Simulation summary

ordered Mg0.5Hg0.5S [#15] was studied in SCAN+rVV10, where its unit cell volume equals 349.2 Å³, its number of atoms in the cell equals 16 and its volume per atom equals 21.83 Å³.